Simulation summary

Within DFT-r2SCAN, monoclinic In₂TlRb₃O₆ (No. 12) is found to have an rms vibrational amplitude of In in the a direction at 298 K of 0.067 angstrom, an rms vibrational amplitude of In in the b direction at 298 K of 0.067 angstrom, a root mean square atomic displacement (In, ∥ c, 298 K) of 0.078 angstrom, an rms vibrational amplitude of O in the a direction at 298 K of 0.084 angstrom, an rms vibrational amplitude of O in the b direction at 298 K of 0.084 angstrom and a root mean square atomic displacement (O, ∥ c, 298 K) of 0.086 angstrom. Within r2SCAN+rVV10, tetragonal copper(I) tetrathiomolybdate (No. 111) is found to have a root mean square atomic displacement (Cu, ∥ c, 298 K) of 0.149 angstrom, a u_rms,⊥c(Cu, 298 K) of 0.108 angstrom, a root mean square atomic displacement (Mo, ∥ c, 298 K) of 0.118 angstrom, a u_rms,⊥c(Mo, 298 K) of 0.079 angstrom, a root mean square atomic displacement (S, ∥ c, 298 K) of 0.129 angstrom and a u_rms,⊥c(S, 298 K) of 0.108 angstrom. NaAl(AsO4)F (C2/c) was studied in DFT-r2SCAN, where its rms vibrational amplitude of F in the a direction at 298 K equals 0.095 angstrom, its rms vibrational amplitude of F in the b direction at 298 K equals 0.077 angstrom and its root mean square atomic displacement (F, ∥ c, 298 K) equals 0.065 angstrom. monoclinic Cr₂CoSe₃S (No. 8) was studied in DFT-r2SCAN, where its rms vibrational amplitude of Se in the a direction at 298 K equals 0.082 angstrom, its rms vibrational amplitude of Se in the b direction at 298 K equals 0.075 angstrom, its root mean square atomic displacement (Se, ∥ c, 298 K) equals 0.076 angstrom, its rms vibrational amplitude of S in the a direction at 298 K equals 0.086 angstrom, its rms vibrational amplitude of S in the b direction at 298 K equals 0.079 angstrom and its root mean square atomic displacement (S, ∥ c, 298 K) equals 0.078 angstrom. Within DFT-r2SCAN, GaSnAsO6 (P-31c) is found to have a root mean square atomic displacement (Ga, ∥ c, 298 K) of 0.069 angstrom, a u_rms,⊥c(Ga, 298 K) of 0.053 angstrom, a root mean square atomic displacement (Sn, ∥ c, 298 K) of 0.050 angstrom, a u_rms,⊥c(Sn, 298 K) of 0.052 angstrom, a root mean square atomic displacement (As, ∥ c, 298 K) of 0.053 angstrom and a u_rms,⊥c(As, 298 K) of 0.048 angstrom. Within r2SCAN+rVV10, orthorhombic scandium(III) telluride (No. 71) is found to have an rms vibrational amplitude of Sc in the a direction at 298 K of 0.096 angstrom, an rms vibrational amplitude of Sc in the b direction at 298 K of 0.101 angstrom, a root mean square atomic displacement (Sc, ∥ c, 298 K) of 0.107 angstrom, an rms vibrational amplitude of Te in the a direction at 298 K of 0.094 angstrom, an rms vibrational amplitude of Te in the b direction at 298 K of 0.120 angstrom and a root mean square atomic displacement (Te, ∥ c, 298 K) of 0.101 angstrom. Within DFT-r2SCAN, γ-barium metaphosphate is found to have an rms vibrational amplitude of O in the a direction at 298 K of 0.122 angstrom, an rms vibrational amplitude of O in the b direction at 298 K of 0.108 angstrom and a root mean square atomic displacement (O, ∥ c, 298 K) of 0.123 angstrom. monoclinic bismuth titanate was studied in DFT-r2SCAN, where its rms vibrational amplitude of O in the a direction at 298 K equals 0.099 angstrom, its rms vibrational amplitude of O in the b direction at 298 K equals 0.093 angstrom and its root mean square atomic displacement (O, ∥ c, 298 K) equals 0.094 angstrom. orthorhombic sodium aluminum carbonate hydroxide (No. 74) was studied in DFT-r2SCAN, where its rms vibrational amplitude of Na in the a direction at 298 K equals 0.126 angstrom, its rms vibrational amplitude of Na in the b direction at 298 K equals 0.148 angstrom, its root mean square atomic displacement (Na, ∥ c, 298 K) equals 0.121 angstrom, its rms vibrational amplitude of Al in the a direction at 298 K equals 0.069 angstrom, its rms vibrational amplitude of Al in the b direction at 298 K equals 0.100 angstrom and its root mean square atomic displacement (Al, ∥ c, 298 K) equals 0.082 angstrom. Within DFT-r2SCAN, tetragonal Cr₂SrP₂ (No. 139) is found to have a root mean square atomic displacement (Sr, ∥ c, 298 K) of 0.096 angstrom, a u_rms,⊥c(Sr, 298 K) of 0.098 angstrom, a root mean square atomic displacement (Cr, ∥ c, 298 K) of 0.088 angstrom, a u_rms,⊥c(Cr, 298 K) of 0.081 angstrom, a root mean square atomic displacement (P, ∥ c, 298 K) of 0.095 angstrom and a u_rms,⊥c(P, 298 K) of 0.084 angstrom. Within DFT-r2SCAN, BaAg2Ge2 (I4/mmm) is found to have a root mean square atomic displacement (Ba, ∥ c, 298 K) of 0.104 angstrom, a u_rms,⊥c(Ba, 298 K) of 0.088 angstrom, a root mean square atomic displacement (Ag, ∥ c, 298 K) of 0.106 angstrom, a u_rms,⊥c(Ag, 298 K) of 0.130 angstrom, a root mean square atomic displacement (Ge, ∥ c, 298 K) of 0.102 angstrom and a u_rms,⊥c(Ge, 298 K) of 0.101 angstrom. Within r2SCAN+U, monoclinic Fe₂CaSi₄O₁₂ (No. 5) is found to have an rms vibrational amplitude of Si in the a direction at 298 K of 0.061 angstrom, an rms vibrational amplitude of Si in the b direction at 298 K of 0.067 angstrom, a root mean square atomic displacement (Si, ∥ c, 298 K) of 0.060 angstrom, an rms vibrational amplitude of O in the a direction at 298 K of 0.079 angstrom, an rms vibrational amplitude of O in the b direction at 298 K of 0.084 angstrom and a root mean square atomic displacement (O, ∥ c, 298 K) of 0.079 angstrom. rhombohedral zinc(II) oxide (No. 160) was studied in DFT-r2SCAN, where its root mean square atomic displacement (Zn, ∥ c, 298 K) equals 0.090 angstrom, its u_rms,⊥c(Zn, 298 K) equals 0.088 angstrom, its root mean square atomic displacement (O, ∥ c, 298 K) equals 0.087 angstrom and its u_rms,⊥c(O, 298 K) equals 0.085 angstrom. Within DFT-r2SCAN, Li2BaBe4O6 (P4/ncc) is found to have a root mean square atomic displacement (O, ∥ c, 298 K) of 0.072 angstrom and a u_rms,⊥c(O, 298 K) of 0.075 angstrom. orthorhombic GaScNiO₄ (No. 74) was studied in r2SCAN+U, where its rms vibrational amplitude of Ni in the a direction at 298 K equals 0.063 angstrom, its rms vibrational amplitude of Ni in the b direction at 298 K equals 0.068 angstrom, its root mean square atomic displacement (Ni, ∥ c, 298 K) equals 0.064 angstrom, its rms vibrational amplitude of Sc in the a direction at 298 K equals 0.068 angstrom, its rms vibrational amplitude of Sc in the b direction at 298 K equals 0.057 angstrom and its root mean square atomic displacement (Sc, ∥ c, 298 K) equals 0.068 angstrom. tetragonal yttrium palladium borocarbide (No. 139) was studied in DFT-r2SCAN, where its root mean square atomic displacement (C, ∥ c, 298 K) equals 0.094 angstrom and its u_rms,⊥c(C, 298 K) equals 0.090 angstrom.